According to DFT (r2SCAN), triclinic Ga14AlVO24 (P1) has a unit-cell volume (Z = 1) of 418.4 Å³ and a volume per atom of 10.46 Å³.

According to r²SCAN+rVV10, monoclinic CuBrCl (Cm) has a unit cell volume of 138.5 Å³, a number of formula units Z of 2 and a volume per atom of 23.08 Å³.

According to DFT (r2SCAN), ScPd4Ga3 (R3) has a volume of the unit cell (hexagonal axes) of 369.4 Å³ and a number of formula units Z of 3.

According to DFT (LDA), hexagonal TaZrCN (P63mc) has a unit cell volume of 91.70 Å³ and a number of atoms in the cell of 8.

According to DFT (PBEsol), tetragonal LiTc2B2 (P4/mbm) has a volume of the conventional unit cell (Z = 2) of 95.90 Å³.

According to MACE-MPA-0 (machine-learned potential), SrAuSb (F-43m) has a cell volume V (Z = 4) of 351.5 Å³ and a volume per atom of 29.29 Å³.

At the hybrid DFT (HSE06) level, orthorhombic SrV3NSe4 (Pmmn) shows a conventional cell volume of 364.7 Å³ and a number of formula units Z of 2.

According to DFT (PBEsol), rhombohedral NaInSe2 (R-3m) has a volume of the conventional unit cell (hexagonal axes, Z = 3) of 285.9 Å³.

At the DFT (PBEsol) level, monoclinic Fe6CoNi5 (P2/m) shows a volume of the conventional unit cell (Z = 1) of 129.2 Å³.

At the DFT (PBEsol) level, tetragonal SrMg2Cu2 (I4/mmm) shows a cell volume V of 214.9 Å³, a number of formula units Z of 2 and a volume per atom of 21.49 Å³.

At the r²SCAN+rVV10 level, rhombohedral perovskite CsGeCl3 shows a unit-cell volume (hexagonal axes) of 461.1 Å³, a number of atoms in the cell of 15 and a volume per atom of 30.74 Å³.

At the DFT (r2SCAN) level, orthorhombic Ti3Co3Ga (Cmcm) shows a volume of the unit cell (28 atoms) of 378.8 Å³ and a volume per atom of 13.53 Å³.

At the DFT (PBEsol) level, NaCl-type LiI shows a cell volume V of 205.6 Å³, a number of formula units Z of 4 and a volume per atom of 25.70 Å³.

At the r²SCAN+rVV10 level, rhombohedral K4CeSm3S8 (R-3m) shows a cell volume (hexagonal axes, Z = 3) of 1294 Å³.

According to hybrid DFT (HSE06), Ba2SH2 (P-3m1) has a conventional cell volume of 128.5 Å³, a number of formula units Z of 1 and a volume per atom of 25.69 Å³.

At the DFT (PBEsol) level, 3R-CaSi2 (R-3m) shows a cell volume V (hexagonal axes, 9 atoms) of 197.3 Å³ and a volume per atom of 21.92 Å³.